First-principles data

| Compound | Symmetry | Case | Theory | Result |
|---|---|---|---|---|
| RbSnIO₆ | P6₃22 | - | r2SCAN meta-GGA | no 1.754; refractive index for polarisation parallel to the c-axis 1.531 |
| HfCuGe | I4/mmm | neutral vacancy on the Cu sublattice (VCu), Cu-rich | r2SCAN meta-GGA | formation energy before geometry optimization 1.30 eV; total moment difference (final − initial) 0.0 μB |